{"formula": "K2Tc3Se6", "sg": "C2/c", "xc": "DFT (r2SCAN)", "energy above hull [meV/atom]": 0.0, "cohesive energy [eV/atom]": 4.13, "density [g/cm³]": 5.18}
{"formula": "MoCrNi6", "sg": "Fmmm", "xc": "DFT (r2SCAN)", "nearest neighbours (Ni–Ni) [Å]": 2.43, "nearest neighbours (Cr–Ni) [Å]": 2.50, "nearest neighbours (Mo–Ni) [Å]": 2.51}
{"formula": "La4Pb3", "sg": "R-3", "xc": "DFT-PBEsol", "bulk modulus [GPa]": 45}
{"formula": "CaTi2O5", "sg": "Pmmn", "xc": "DFT-PBEsol", "volume [Å³/atom]": 12.7}
{"formula": "ScPt2Sn", "sg": "Cmcm", "xc": "DFT-PBEsol", "remark": "without LO-TO splitting", "highest zone-center phonon [cm-1]": 242}
{"formula": "MnNi15Sb4", "sg": "P4/mmm", "xc": "DFT (r2SCAN)", "states at Fermi level with spin-orbit coupling [per eV per atom]": 0.70}
{"formula": "cubic yttrium sesquioxide", "sg": "Ia-3", "case": "Au_i, at the chemical potential limit most favorable to the defect", "xc": "r2SCAN with HSE06 band edges", "remark": "further charges may be stable", "formation energy with Fermi level at valence band top (charge 0) [eV]": 5.68}
{"formula": "ZrTaMo2", "sg": "Fm-3m", "xc": "PET-OMAD-S (machine-learned potential)", "longitudinal speed of sound in a polycrystal [km/s]": 4.327, "transverse speed of sound in a polycrystal [km/s]": 1.605, "elastic Debye temperature [K]": 210.7}